Computed values

[DFT (PBEsol)] AsIn3S3 (Cm, #8): unit-cell volume (14 atoms) = 385.1 Å³
[revPBE] wolframite-type magnesium molybdate: unit-cell volume (Z = 2) = 138.5 Å³
[r2SCAN meta-GGA] K2SO4 (sulfate of potash) (P-3m1, #164): unit-cell volume (14 atoms) = 223.7 Å³
[GFN1-xTB (tight binding)] PbSi4C3Ge2 (I-4m2): unit-cell volume = 325.6 Å³, number of formula units Z = 2
[AM05] Sr2Cu2CdO2S2 (I4/mmm): unit-cell volume = 302.6 Å³, number of formula units Z = 2
[r2SCAN meta-GGA] In3Sb3Zr10 (P-62m, #189): unit-cell volume (Z = 1) = 362.9 Å³
[vdW-DF-cx] bcc copper: unit-cell volume = 22.95 Å³, number of atoms in the cell = 2
[r2SCAN+rVV10] C3In2N6 (R-3c, #167): unit-cell volume (hexagonal axes) = 916.7 Å³, number of atoms in the cell = 66
[r2SCAN meta-GGA] MoS6Ta2 (Cm, #8): unit-cell volume (18 atoms) = 358.2 Å³, volume per atom = 19.90 Å³
[r2SCAN meta-GGA] Al3Co3Cu (R3m, #160) (remark: doubtful): unit-cell volume (hexagonal axes) = 262.3 Å³, number of atoms in the cell = 21
[HSE06 hybrid DFT] Cs2Cu2Cd2Se3S (Cm): unit-cell volume = 604.7 Å³, number of atoms in the cell = 20, volume per atom = 30.24 Å³
[EAM (force field)] Fe2PdPt (P4/mmm, #123): unit-cell volume = 51.94 Å³, number of formula units Z = 1
[r2SCAN+SOC] Al2B (P-3m1, #164): unit-cell volume = 75.37 Å³, number of atoms in the cell = 6
[r2SCAN+U] ordered KW0.5Mo0.5O3 (C2/m, #12): unit-cell volume = 503.6 Å³, number of atoms in the cell = 40, volume per atom = 12.59 Å³
[HISS] ZrSi2 (zirconium disilicide) (P21/m, #11): unit-cell volume (Z = 2) = 98.61 Å³
[MACE-MPA-0 (machine-learned potential)] ε-bismuth trioxide (remark: doubtful: it relaxed to a cell whose proportions differ from the given one's by over 8%): unit-cell volume = 414.6 Å³, number of formula units Z = 4, volume per atom = 20.73 Å³
[DFT (PBEsol)] Rh2TiZn (P4/mmm, #123): unit-cell volume (4 atoms) = 54.38 Å³
[DFT (PBEsol)] CoNi2PtSi4 (Pm, #6): unit-cell volume (8 atoms) = 99.90 Å³, volume per atom = 12.49 Å³
[PET-MAD-S 1.6 (machine-learned potential)] AlBP2 (R3m, #160): unit-cell volume (hexagonal axes) = 191.1 Å³, number of formula units Z = 3, volume per atom = 15.93 Å³
[r2SCAN+rVV10] Li2PtI6 (R-3): unit-cell volume (hexagonal axes) = 856.2 Å³, number of atoms in the cell = 27, volume per atom = 31.71 Å³
[r2SCAN meta-GGA] Nb2O5 (niobia) (I4/m, #87): unit-cell volume = 922.9 Å³, number of atoms in the cell = 56
[r2SCAN meta-GGA] ZrCoH3 (Cmcm): unit-cell volume (20 atoms) = 159.8 Å³
[r2SCAN meta-GGA] AgSnY (F-43m, #216): unit-cell volume (12 atoms) = 302.3 Å³
[AM05] Al7AsInN5P2 (Pm, #6): unit-cell volume (Z = 1) = 231.1 Å³